Calculated properties

crystal; symmetry; method; magnetic moment [μB/formula unit]
scheelite-type BaWO4; I41/a; r2SCAN+rVV10; 0.00